Computed values

formula; space group; system; method; result
ZnRuO₄; P2/c; absolute temperature 300 K; DFT-r2SCAN; "frequency below which phonons contribute 50% of κL 78 cm-1; frequency below which phonons contribute 90% of κL 251 cm-1"
Ba3Mn0.5V1.5O8; R-3m; random alloy; r2SCAN+U; "heat of mixing 0.2 meV atom⁻¹; regular solution parameter Ω 0.006 eV per shared site; net spin magnetic moment per atom 0.00 μ_B/atom; crystal density 5.20 g/cm3; volume in excess of the Vegard's law prediction 0.0 %"